Q: What does r²SCAN give for LaAgGaAl$_2$ [Imm2]?
A: The R(450 nm) is 57 %, the R(550 nm) is 55 %, the R(633 nm) is 54 % and the R(650 nm) is 54 %.

Q: What does r²SCAN give for Rb$_3$Cu$_5$O$_4$ [P2$_1$/c]?
A: The electron effective mass along b is 0.95 m0, the electron effective mass along a direction 23° from [101] is 2.1 m0 and the electron effective mass along a direction 2° from [10$\bar{1}$] is 2.7 m0.